At the EAM (force field) level, AgAu$_{5}$ in P$\bar{6}$2m, hexagonal shows a unit cell volume of 101.6 Å³ and a number of atoms in the cell of 6.
At the TM level, PdPtTi$_{2}$ in Cmmm, orthorhombic shows a cell volume V (8 atoms) of 121.1 Å³.
According to rSCAN, ZrIrRhIn in I-4m2 has a unit-cell volume (8 atoms) of 136.0 Å³.
At the DFT (PBEsol) level, Cd$_{4}$CsP$_{3}$ in P4/mmm, tetragonal shows a unit cell volume (Z = 1) of 201.2 Å³ and a volume per atom of 25.16 Å³.
According to HSEsol, Ga$_{4}$V$_{2}$Sc in I4/mmm, tetragonal has a unit-cell volume of 208.2 Å³ and a number of formula units Z of 2.
At the PET-OMAD-S (machine-learned potential) level, Ag$_{2}$BaAs$_{2}$ in I4/mmm, tetragonal shows a cell volume V (10 atoms) of 226.6 Å³ and a volume per atom of 22.66 Å³.
According to r²SCAN+D3(BJ), WTa$_{2}$S$_{5}$Se in Cm, monoclinic has a cell volume of 346.9 Å³, a number of formula units Z of 2 and a volume per atom of 19.27 Å³.
At the r2SCAN meta-GGA level, ordered Hf$_{0.5}$Zr$_{0.5}$IrAs in P$\bar{4}$m2, tetragonal shows a unit cell volume of 114.1 Å³ and a number of atoms in the cell of 6.
According to r2SCAN meta-GGA, CsAl2Br6F in Pa-3 has a cell volume (40 atoms) of 1462 Å³.
According to PET-OMat-S (machine-learned potential), TiVHfN$_{3}$ in P3m1, trigonal has a cell volume V of 60.73 Å³, a number of atoms in the cell of 6 and a volume per atom of 10.12 Å³.
At the r2SCAN meta-GGA level, Fe$_{2}$Sc$_{3}$Mg in P4/mmm, tetragonal (remark: doubtful: the cells may be in different spin or electronic states, so their differences needn't come from the stated change) shows a conventional cell volume of 106.9 Å³ and a number of formula units Z of 1.
At the r2SCAN meta-GGA level, AlZr$_{2}$C in C2/m, monoclinic shows a unit cell volume (Z = 6) of 418.6 Å³ and a volume per atom of 17.44 Å³.
At the PET-OMATPES (a learned potential that was trained on r²SCAN), at its own relaxed structure and not DFT's level, CdCl2-type CoCl2 in R-3m shows a unit cell volume (hexagonal axes, 9 atoms) of 196.2 Å³ and a volume per atom of 21.80 Å³.
At the DFT-LDA level, SnGa$_{2}$ZnN$_{4}$ in Pmm2, orthorhombic shows a cell volume V (8 atoms) of 97.04 Å³.
At the rev-vdW-DF2 level, GaMnNi$_{2}$ in Fm$\bar{3}$m, cubic shows a unit cell volume (Z = 4) of 191.7 Å³ and a volume per atom of 11.98 Å³.
At the r²SCAN+D3(BJ)-ATM level, Ta$_{3}$CN$_{2}$ in P$\bar{6}$2m, hexagonal shows a volume of the unit cell of 65.48 Å³ and a number of atoms in the cell of 6.
According to DFT (PBE), B2 LaMg in Pm$\bar{3}$m, cubic has a cell volume V (Z = 1) of 62.16 Å³ and a volume per atom of 31.08 Å³.
At the r2SCAN meta-GGA level, PbRh$_{2}$La$_{2}$ in P4/mbm, tetragonal shows a unit cell volume of 237.4 Å³ and a number of atoms in the cell of 10.
According to DFT (PBEsol), PtRuMoNb in Ama2, orthorhombic has a unit cell volume of 244.6 Å³ and a number of formula units Z of 4.
According to r²SCAN+D3(BJ), C$_{6}$H$_{10}$N$_{2}$O$_{4}$ in Ibam, orthorhombic has a volume of the conventional unit cell (88 atoms) of 683.6 Å³.
At the optB88-vdW level, Nb$_{4}$TeSe in Imma, orthorhombic shows a unit cell volume of 517.7 Å³ and a number of formula units Z of 4.
According to r2SCAN meta-GGA, Zn$_{4}$BeTe$_{5}$ in I$\bar{4}$m2, tetragonal has a conventional cell volume of 546.9 Å³ and a number of atoms in the cell of 20.
At the DFT (PBE) level, fcc Cu shows a conventional cell volume of 47.82 Å³ and a number of atoms in the cell of 4.
According to DFT (PBE), AlScLa$_{2}$O$_{6}$ in Fm$\bar{3}$m, cubic has a conventional cell volume of 486.8 Å³ and a number of formula units Z of 4.
At the MACE-MPA-0 (machine-learned potential) level, tetragonal YC$_{2}$ shows a unit cell volume of 83.79 Å³ and a number of formula units Z of 2.
At the MACE-MPA-0 (machine-learned potential) level, TaNiCu in P-6m2 shows a unit cell volume of 40.76 Å³ and a number of formula units Z of 1.
At the DFT-LDA level, SrBaKRbI$_{6}$ in R3, rhombohedral (remark: doubtful: it relaxed to a cell whose proportions differ from the given one's by over 8%) shows a cell volume V (hexagonal axes) of 1307 Å³, a number of formula units Z of 3 and a volume per atom of 43.56 Å³.
At the DFT (PBEsol) level, PbSnGe$_{2}$ in R3m, rhombohedral shows a cell volume V (hexagonal axes, 12 atoms) of 360.7 Å³.
According to DFT (PBEsol), Ru$_{12}$LaB$_{6}$ in R$\bar{3}$m, rhombohedral has a conventional cell volume (hexagonal axes) of 701.1 Å³ and a number of formula units Z of 3.
At the r2SCAN meta-GGA level, NbRbO$_{3}$ in Cmcm, orthorhombic shows a volume of the conventional unit cell (Z = 4) of 434.0 Å³.
At the MACE-MPA-0 (machine-learned potential) level, MoReO$_{6}$ in P4/mmm, tetragonal shows a unit-cell volume (8 atoms) of 111.7 Å³.
According to HSE06 hybrid DFT, CrZrHfN$_{3}$ in C2, monoclinic has a cell volume (Z = 2) of 133.1 Å³.